DFT results

[r2SCAN, with independent particles] CuCr2Se4 (space group Fd-3m): extinction coefficient k of the film at 193 nm = 1.41, refractive index n of the film at 193 nm = 1.73
[r2SCAN+rVV10 with the gap of HSE06, with independent particles] SbTeSe4 (space group P-1): extinction coefficient k of the film at 193 nm = 1.63, refractive index n of the film at 193 nm = 1.65
[r2SCAN with the gap of HSE06, with independent particles] Sc4Ga4Ti7GeNb4Sb4O48 (space group Cm): extinction coefficient k of the film at 193 nm = 1.19, refractive index n of the film at 193 nm = 2.20
[r2SCAN, with independent particles] Fe4Zn (space group Fmmm): extinction coefficient k of the film at 193 nm = 1.51, refractive index n of the film at 193 nm = 1.34, layer thickness d (OD = 3, λ = 193 nm) = 73 nm